At the WC level, GaAlP2 (R3m) (at 6 GPa) shows an average volume per atom of 19.3 Å3/atom.
At the r²SCAN level, ilmenite-type ZnGeO3 (R-3) shows a wavenumber of the most intense Raman band of 708 cm⁻¹, a percentage of the total Raman spectral area in the strongest line of 61, a Raman efficiency of the strongest peak of 120 ×10⁻⁹ per cm per sr, a total Raman scattering efficiency of 190 ×10⁻⁹ per cm per sr and an isotropic average of the electronic dielectric tensor of 4.01.
At the r²SCAN level, Na10CaSn12 (I-43m) shows a modulus of rigidity (G) of 12.4 GPa, a Young's modulus of 31.6 GPa, a Poisson ratio of 0.28, a mass density of 3.99 g/cc, a bulk modulus of 23.5 GPa and an elastic anisotropy index Aᵁ of 0.64.
According to r²SCAN, Ta<sub>2</sub>NbAl<sub>2</sub>(101) (P4/mbm, #127) (12.4 Å thick) has a mean nearest-neighbor separation of 2.626 Å, a z<sub>max</sub> − z<sub>min</sub> of the slab's atomic positions of 11.39 Å and a separation of the closest pair of atoms of 2.508 Å.
According to r²SCAN, RbGeH<sub>3</sub> (P2<sub>1</sub>/m, #11) has a magnitude of C<sub>Q</sub>(Ge) of 68.7 MHz and a Ge NQR frequency ν<sub>NQR</sub> (highest line) of 11.4 MHz.
At the r2SCAN+U level, Ca<sub>2</sub>SnVO<sub>6</sub> (P2<sub>1</sub>/c, #14) shows a one-dimensional r.m.s. amplitude of vibration of calcium atoms at 298 K of 0.081 Å, a one-dimensional r.m.s. amplitude of vibration of tin atoms at 298 K of 0.054 Å, a one-dimensional r.m.s. amplitude of vibration of vanadium atoms at 298 K of 0.058 Å and a one-dimensional r.m.s. amplitude of vibration of oxygen atoms at 298 K of 0.079 Å.
At the r2SCAN+rVV10 level, TiSi(001)/HfSe<sub>3</sub>(001) (remark: this method failed a lab check: work of separation) shows an ideal work of separation of 1.01 J/m^2.
According to PBEsol, MnNi<sub>2</sub>Zn<sub>4</sub> (R-3m, #166) has a lowest optical phonon frequency at Γ (imaginary shown as negative) of 72.77 cm⁻¹.
According to MACE-MPA-0 (machine-learned potential), Sr<sub>2</sub>CdTeO<sub>6</sub> (Fm-3m, #225) has a bulk modulus B<sub>0</sub> of 108 GPa.
At the r²SCAN level, Bi<sub>3</sub>Pd<sub>3</sub>O<sub>11</sub>(100) (Pn-3, #201) shows a surface energy γ of 1.11 J/m^2.
At the r²SCAN level, Cu<sub>3</sub>PO<sub>4</sub>(10-12) (P-3m1, #164) (top layer 2 O (out of Cu<sub>2</sub>O<sub>2</sub>), then Cu, P, half a layer of O, 2 Cu (out of Cu<sub>2</sub>O<sub>2</sub>) and O) shows a perpendicular relaxation of the outermost oxygen atoms away from the slab's central plane of 0.88 Å.
According to r2SCAN with HSE06's shift, Te<sub>77</sub>Sb<sub>23</sub> glass (remark: a learned potential made the glass) has an optical constant n at 1550 nm of 5.129.
According to r2SCAN+rVV10, HgAl2Te4 (I-4) has a mean Bader basin volume V<sub>Bader</sub> of Hg of 28.7 Å^3, a mean Bader basin volume V<sub>Bader</sub> of Al of 8.6 Å^3 and a mean Bader basin volume V<sub>Bader</sub> of Te of 44.7 Å^3.
At the r²SCAN level, Cs3La(AsO4)2 (P-3m1) shows a computed E<sub>gap</sub> of 4.87 eV.
At the r²SCAN level, CuTaO<sub>3</sub> (R-3c, #167) (temperature: 300) shows a c-axis phonon thermal conductivity κ<sub>ph</sub> at T = 300 K (Boltzmann transport equation, r²SCAN meta-GGA) of 4.72 W m-1 K-1.
At the r²SCAN level, the (100) surface of La4As3O4 (Amm2) (ending in half a plane of LaO over As) shows a perpendicular relaxation of the outermost lanthanum atoms away from the slab's central plane of -0.29 Å and a perpendicular relaxation of the outermost oxygen atoms away from the slab's central plane of -0.08 Å.
At the r²SCAN level, LaBi<sub>2</sub>O<sub>4</sub>Cl (P4/mmm, #123) shows a minimum Bi–O interatomic distance of 2.25 Å, a minimum La–O interatomic distance of 2.49 Å and a minimum Bi–Cl interatomic distance of 3.43 Å.
At the HSE06+D3 level, monoclinic Ge8H19AlCl2N2 (P2_1, monoclinic) shows a mean first-shell distance at the Ge site of 1.658 Å.
At the r2SCAN+U level, Ca2CrO4Cl (Pbcm) shows a specific heat at constant volume at 298 K of 0.682 J g⁻¹ K⁻¹.
According to r2SCAN+rVV10, TlYTe2 (R-3m) has a modulus of rigidity (G) of 21.9 GPa, a Young's modulus of 54.6 GPa, a Poisson ratio of 0.25, a mass density of 6.68 g/cc, a bulk modulus of 36.1 GPa and an elastic anisotropy index Aᵁ of 1.4. As measured, TlYTe2 (R-3m) has a density of 6.49 g/cm³ (α-NaFeO2 type, X-ray density).
At the r2SCAN+D3(BJ)-ATM level, C<sub>2</sub>Cl<sub>4</sub>N<sub>3</sub>P (Cmcm, #63) (at 8 GPa) shows an average volume per atom of 15.1 Å3/atom.
At the HSE06 level, Ba<sub>2</sub>O (P4/nmm, #129) (remark: without LO-TO splitting) shows a highest-frequency Γ mode without LO–TO splitting of 332 cm⁻¹.
At the PBEsol level, Mo<sub>2</sub>Co<sub>3</sub>Cu (P-6m2, #187) (remark: doubtful) shows a formation enthalpy of 0.20 eV per atom.
According to r²SCAN, Ca<sub>3</sub>La<sub>2</sub>Ir<sub>2</sub> (C2/m, #12) has a reflectance dip wavelength of 460 nm and a R<sub>min</sub> at the reflectivity dip of 41 %.